DFT results

Calculations on Ba₄NpN₅ in I4, No. 79 with r2SCAN yield a calculated energy gap of 0.55 eV.

Calculations on the (001) facet of CaAu in Cmcm, No. 63 (terminated by CaAu over CaAu) with r2SCAN yield a work function Φ of 3.05 eV.

Calculations on BiMn₂O₂(AsO₄) in Pnma, No. 62 with r2SCAN+U yield an average volume per atom of 14.0 Å^3/atom.

With r2SCAN shifted to the HSE06 gap, we obtain for HgPuO₄ in P2₁/c, No. 14 a calculated onset–gap separation (E_onset − E_gap) of 0.23 eV, a photon energy at which the direct absorption coefficient reaches 10 μm⁻¹ of 3.60 eV, a direct absorption coefficient at 589 nm of 0.00 per μm and an ideal solar conversion efficiency of a 0.5 micron thick PV cell without phonon-assisted absorption of 9.4 %.

With revTPSS, we obtain for Cr₃Si in Fm-3m, No. 225 (remark: doubtful) a net spin moment of 0.50 Bohr magnetons per atom.

Calculations on ZrS3 in P21/m with r2SCAN+rVV10 yield a calculated energy gap of 1.44 eV. Measurements on it find an optical gap of 2.2 eV (ZrSe3 type, optical absorption).

With MACE-MPA-0+D3(BJ) (machine-learned potential), we obtain for SnGeTiO6 in P312 a polycrystalline shear modulus in the Voigt-Reuss-Hill approximation of 102.5 GPa, a Hill Young's modulus E_H of 261.4 GPa, a C11 of 350.9 GPa, a C12 of 139.2 GPa, a C13 of 131.5 GPa and a C33 of 258.5 GPa.

With r2SCAN, we obtain for Ba₃Ge₆O₉N₄ in P3, No. 143 an elastic constant C15 of -13.8 GPa.

With r2SCAN, we obtain for TcAl₆ in Cmcm, No. 63 a Bader volume averaged over Tc sites of 38.8 Å3 and a Bader volume averaged over Al sites of 12.1 Å3.

With r2SCAN, we obtain for Sc₂VInN in P4/mmm, No. 123 an average Bader charge of Sc of 1.52 e, an average Bader charge of V of 0.78 e, an average Bader charge of In of -1.84 e and an average Bader charge of N of -1.98 e.

Calculations on FePt₂SbO₈ in Immm, No. 71 with r2SCAN+U yield a largest site-resolved magnetic moment of 3.98 μ_B, a spontaneous magnetization of 0.00 T and a FM stabilisation energy against the most favourable competing order of -21 meV per magnetic atom.

Calculations on monazite-type BiPO₄ with r2SCAN yield a phonon frequency ω of the mode with the highest Raman intensity of 98 1/cm, a percentage of the total Raman spectral area in the strongest line of 20, a scattering efficiency per unit path length and solid angle of the strongest Raman peak of 140 ×10⁻⁹ per cm per sr, a total Raman scattering efficiency S of 690 ×10⁻⁹ per cm per sr and an average electronic contribution to the dielectric constant of 4.18.

Calculations on FeCo₄Ge₃ in P4/mmm, No. 123 with PBEsol+DMFT yield a calculated energy gap of 0.00 eV.

With r2SCAN, we obtain for BaSn₃Ge in Cm, No. 8 a real part of the dielectric function at 633 nm of -5.4 and an imaginary part of the dielectric constant at a wavelength of 633 nm of 23.

With r2SCAN+rVV10, we obtain for K₃La₃CeS₈ in R-3m, No. 166 a formation enthalpy of -2.15 eV atom⁻¹.

Calculations on Sc₂SbSe in R-3m, No. 166 (-1.2% biaxial strain in the (11-20) plane) with PBEsol yield a calculated energy gap of 0.00 eV.

With r2SCAN, we obtain for InAsO4 in Cmcm an electron effective mass along a of 0.28 mₑ, an electron m* (∥ b) of 0.31 mₑ and an electron effective mass along [001] of 0.35 mₑ.

Calculations on a CuZn/α-Ga₂O₃(0001) stack with r2SCAN yield a specific interfacial energy of 1.14 J/m^2.

With r2SCAN+rVV10, we obtain for Be₄P₂Te in P4₂/nmc, No. 137 a shear modulus of elasticity of 63 GPa and a modulus of elasticity in tension of 151 GPa.

Calculations on In₃CrO₆ in P2₁/c, No. 14 with r2SCAN+U yield a valence-band hole effective mass at an angle of 4° to c of 3.7 mₑ, a b-axis hole mass m_h,b of 3.7 mₑ and a hole effective mass at 4 degrees from the direction perpendicular to the bc plane of 18 mₑ.

With r2SCAN + spin-orbit coupling, we obtain for holes in the valence band of Ba₃Sc(CO₃)F₇ in Cmcm, No. 63 (remark: The holes are so heavy that they may hop rather than move in bands, which the calculation assumes) a thermoelectric power at 900 K and a carrier density of 1e+18 cm⁻³ of 802 uV/K, a thermoelectric power at 900 K and a carrier density of 1e+19 cm⁻³ of 604 uV/K, a thermoelectric power at 900 K and a carrier density of 1e+20 cm⁻³ of 405 uV/K and a thermoelectric power at 900 K and a carrier density of 1e+21 cm⁻³ of 202 uV/K.

Calculations on CdIn₂GeAs₄ in I-42m, No. 121 with HSE06+D3 yield a calculated energy gap of 0.65 eV.

Calculations on K₂TlCeCl₆ in P2₁/c, No. 14 with r2SCAN+U yield an electric field gradient (EFG) V_zz at potassium nuclei of 1.17 ×10²¹ V/m², a K quadrupolar asymmetry parameter η_Q of 0.69, a magnitude of e²qQ/h at the K site of 1.71 MHz, a highest K NQR frequency of 0.923 MHz, an electric field gradient (EFG) V_zz at thallium nuclei of -4.72 ×10²¹ V/m² and a Tl quadrupolar asymmetry parameter η_Q of 0.30.

With r2SCAN, we obtain for Ca₆Ir₅Al₇ in P6₃/mcm, No. 193 a formation enthalpy of -0.71 eV atom⁻¹.